Calculated properties

r²SCAN predicts that La7YO12 (space group Pm) has a volume of the unit cell of 309.2 Å³ and a number of formula units Z of 1.
r²SCAN predicts that Mo4Ni3Al5B4 (space group Pmmm) has a volume of the conventional unit cell of 183.5 Å³ and a number of atoms in the cell of 16.